Computed values

compound & method & interband ε2 at 3 eV & interband ε2 at 5 eV \\
\hline
MgCu2-type Al₂Sr & r²SCAN & 10 & 5.0 \\